DFT results

crystal  space group  system  theory  remark  result  experimental value
Pt  -  +2.4% (001) biaxial strain, out-of-plane dimension fixed  DFT-PBE  -  theoretical bandgap energy 0.00 eV  unstrained Pt (Fm-3m): band gap = 0 eV (a metal, no gap)
BaCuFeO3  C2/c  -  DFT (r2SCAN)  -  crystallographic density D<sub>x</sub> 5.63 g/cm3; cohesive energy E<sub>c</sub> 4.98 eV/atom  -
In3 N1 P2  P3m1  -  DFT-PBEsol  -  bulk elastic modulus 77 GPa  -
Ac3 Fe4 La1 O12  P4<sub>2</sub>/mmc  -  r²SCAN+U  -  net magnetization 0.00 Bohr magnetons per atom  -
Co1 Li4 O4  Cmcm  -  DFT-PBE  -  crystallographic density D<sub>x</sub> 2.79 g/cm3; decomposition energy (negative if stable) 71 meV atom⁻¹; cohesive energy E<sub>c</sub> 4.24 eV/atom  -
Ga1 Ge1 H1 Sr1  P3m1  -  DD-r²SCANH with spin-orbit coupling  -  theoretical bandgap energy 1.05 eV  -
Mn1 Zn3  P4/mmm  (001)-plane biaxial strain: +1.6%  DFT-PBE  -  lattice parameter a 3.940 Å; c 3.601 Å; crystallographic density D<sub>x</sub> 7.457 g/cm3; mean NN distance 2.669 Å; shortest Zn–neighbor distance in the first coordination shell 2.669 Å; longest Zn–neighbour distance in the first coordination sphere 2.786 Å  -
hexagonal Na3P  P63/mmc  -2% biaxial strain in the (0001) plane  HSE06@PBE  -  theoretical bandgap energy 1.22 eV  -
Al1 B1 N2  P-4m2  +2% (110) biaxial strain, out-of-plane dimension fixed  DFT (r2SCAN)  -  hole effective mass (harmonic mean over directions) 0.683 m_0; strain-induced change in total energy 12.39 meV atom⁻¹; mean in-plane stress σ<sub>∥</sub> (positive = tensile) 12.10 GPa  -
Br|Ge2Si3|H at +1% strain with 25×10¹² electrons per cm²  -  -  DFT (r2SCAN)  -  band gap change due to the Stark effect 182 meV; t<sub>CET</sub> 1.57 nm  -
Al1 La3 O1  Pm-3m  -  DFT-PBEsol  -  E<sub>f</sub> -1.37 eV/atom  -
LuPt2In  Fm-3m  -  DFT (r2SCAN)  -  net magnetization 0.00 Bohr magnetons per atom  -
O4 Sb1 V1  C2/c  -  r²SCAN+rVV10  -  volume 12.8 Å^3/atom  -
O3 Pb1 Sr2  Immm  -  MACE-MPA-0 (machine-learned potential)  -  lowest optical phonon frequency at Γ (imaginary shown as negative) -164.5 1/cm  -
Pd1 Se2 Zr1  P3m1  -  DFT (r2SCAN)  without LO-TO splitting  highest phonon wavenumber at q = 0 (without LO–TO splitting) 219 1/cm  -
Cl5 Cs1 Li4  Cmmm  -  DFT-PBE  -  crystallographic density D<sub>x</sub> 2.43 g/cm3; decomposition energy (negative if stable) 29 meV atom⁻¹; cohesive energy E<sub>c</sub> 3.31 eV/atom  -
Pa1 Pb1 Sb1  P4/nmm  -  r²SCAN+rVV10  -  bulk elastic modulus 85 GPa  -
Al2 Cd1 Zr1  P4/mmm  -  DFT (r2SCAN)  -  crystallographic density D<sub>x</sub> 5.83 g/cm3; decomposition energy (negative if stable) 63 meV atom⁻¹; cohesive energy E<sub>c</sub> 3.88 eV/atom; electronic density of states at the Fermi level N(E<sub>F</sub>) 0.24 per eV per atom  -
Au1 H2 Rb1  I4/mcm  -  r²SCAN with spin-orbit coupling  -  r2SCAN spin splitting at the conduction band minimum 0.000 meV; r²SCAN spin-splitting energy ΔE at the VBM 0.000 meV; α<sub>R</sub> (CBM, r2SCAN) 0.00 eV Å; valence-band-edge Rashba constant calculated with r²SCAN 0.00 eV Å; valley splitting energy at the top of the valence band with the r2SCAN meta-GGA 0.000 meV  -
KZr3C2O2  R-3m  -  DFT (r2SCAN)  -  r2SCAN resistivity of a square wire of width 8 nm at 300 K 27.3 μΩ·cm  -
Cd2 Mg1 S3  Immm  -  r²SCAN+rVV10  -  E<sub>f</sub> -1.04 eV/atom  -
Ir1 Pt2 Rh1  P3m1  -  PET-OMat-S (machine-learned potential)  -  isotropic shear modulus μ (Hill approximation) 79.83 GPa; Young's modulus E in the Hill approximation 217.0 GPa; C<sub>11</sub> 410.5 GPa; C<sub>12</sub> 193.3 GPa; C<sub>13</sub> 179.3 GPa; C<sub>33</sub> 386.2 GPa  -
Sr2SiS4  Pnma  -  r²SCANh  -  volume 28.1 Å^3/atom  -
Ca1 Rh1 Si2  Cmcm  -  PBEsol with the coupling to phonons  -  Sommerfeld coefficient 7.21 mJ/(mol K²)  -